Calculated properties

Task: estimate the DFT (r2SCAN) result for LaRuZnGa2 (P4/mmm).
Answer: unit cell volume 106.0 Å³, number of atoms in the cell 5 and volume per atom 21.20 Å³